{"compound": "Sc2RhGa", "space_group": "Fm-3m", "method": "r2SCAN", "net magnetisation per formula unit [μ_B]": 0.00}
{"compound": "Li4Co3NiO8", "space_group": "R-3m", "method": "PBE+U", "net magnetisation per formula unit [μ_B]": 0.99}
{"compound": "RhIrI4Cl2", "space_group": "C2", "method": "r²SCAN+rVV10", "net magnetisation per formula unit [μ_B]": 0.00}
{"compound": "Rh4Si5", "space_group": "P2_1/m", "method": "revTPSS", "net magnetisation per formula unit [μ_B]": 0.00}
{"compound": "beta-Ti3Au", "space_group": "Pm-3n", "method": "r2SCAN", "remark": "the magnetic order is undecided", "net magnetisation per formula unit [μ_B]": 0.00}
{"compound": "HgVTeO6", "space_group": "C2/c", "method": "r2SCAN", "net magnetisation per formula unit [μ_B]": 0.00}
{"compound": "MgAl4Te7", "space_group": "Imm2", "method": "HSEsol", "net magnetisation per formula unit [μ_B]": 0.00}
{"compound": "Ba3Zn3Bi4", "space_group": "P2_1/m", "method": "r2SCAN", "net magnetisation per formula unit [μ_B]": 0.00}
{"compound": "BaIn2O4", "space_group": "P2_1/m", "method": "PBEsol", "net magnetisation per formula unit [μ_B]": 0.00}
{"compound": "TiFe6Si6", "space_group": "P6/mmm", "method": "r2SCAN", "net magnetisation per formula unit [μ_B]": 12.64}
{"compound": "Y2BiFeO7", "space_group": "Imma", "method": "r²SCAN+U", "net magnetisation per formula unit [μ_B]": 0.00}
{"compound": "Hg2CdS3", "space_group": "Cmc2_1", "method": "r²SCAN+rVV10", "net magnetisation per formula unit [μ_B]": 0.00}